Simulation summary

orthorhombic Zn3AuCu (space group Cmcm) | r2SCAN | spectral reflectance R(λ) at 450 nm 68 % | spectral reflectance R(λ) at 550 nm 74 % | spectral reflectance R(λ) at 633 nm 76 % | spectral reflectance R(λ) at 650 nm 76 %
trigonal Au2Y2GeSi (space group P3m1) | r2SCAN | spectral width of the hyperbolic regime 0.00 eV | avg. Im ε_inter for λ from 800 to 2500 nm 18
TaS2 (space group R-3m), Ge substituting for S (site 1 of 2), 25% Ge | rVV10 | density of states within about 0.4 eV of the Fermi energy 0.514 states/eV per atom
orthorhombic Cd2MgO3 (space group Cmc2_1) | r²SCAN + SOC (remark: The undoped crystal's own electrons and holes change the coefficient by 10 μV/K or more up to 10¹⁸ per cm³ at 900 K, and the second set's often at heavier doping and lower temperature too. Those values hang on the gap, and on giving electrons and holes the same relaxation time. r2SCAN usually makes a gap too narrow. HSE06 gives these bands a gap of 2.27 eV) | S (undoped, 900 K) -634 μV/K
cubic NaNO3 (space group P4_332) | r2SCAN | density ρ 1.15 g/cm^3 | formation energy with respect to competing phases 52 meV per atom | cohesive energy Ec 3.83 eV per atom [experiment: NaNO3 (R-3c): cohesive energy 1795.4 kJ/mol (enthalpy of atomisation at 298.15 K); NaNO3 (soda niter, R-3c): density 2.261 g/cm³ (from X-ray cell)]
tetragonal Pd9VY2 (space group P4/mmm) | r2SCAN | Fermi-level density of states 0.36 per eV per atom
Zn7Al (space group C2/m), neutral Zn vacancy (next to 4 Al and 8 Zn), 32-atom cell | PBEsol | density of states within about 0.4 eV of the Fermi energy 0.324 states/eV per atom
(0 1 0)-oriented orthorhombic Mn3As surface (space group Cmcm), top layer Mn, then As | r2SCAN | surface formation energy 0.9 J m-2
cubic Al5AuS8 (space group F-43m) | r2SCAN | E_f -1.1 eV per atom
Ca3PtZn2 (space group Pnma) | r2SCAN | mean net atomic charge of Ca from Bader analysis 1.32 e | mean net atomic charge of Pt from Bader analysis -1.89 e | mean net atomic charge of Zn from Bader analysis -1.04 e
orthorhombic InLaO3 (space group Imma), holes | r²SCAN + SOC | Seebeck coefficient at 600 K and a carrier concentration of 1e+18 cm⁻³ 728 μV/K | Seebeck coefficient at 600 K and a carrier concentration of 1e+19 cm⁻³ 530 μV/K | Seebeck coefficient at 600 K and a carrier concentration of 1e+20 cm⁻³ 335 μV/K | Seebeck coefficient at 600 K and a carrier concentration of 1e+21 cm⁻³ 166 μV/K
triclinic C11H7NO6 (space group P-1) | r²SCAN+rVV10 | distance to the convex hull 374 meV per atom | cohesive energy Ec 5.23 eV per atom | density ρ 1.69 g/cm^3